Simulation summary

tetragonal SnO(001) covered by rhombohedral MoS2(0001)
functional: r²SCAN+rVV10 with HSE06 band edges
valence-band offset (MoS2 minus SnO): -0.967 eV
conduction-band offset (MoS2 minus SnO): 0.202 eV

tetragonal MgF2(100) covered by orthorhombic GeSe(100)
functional: r²SCAN+rVV10 with HSE06 band edges
valence-band offset (GeSe minus MgF2): 6.65 eV
conduction-band offset (GeSe minus MgF2): -1.65 eV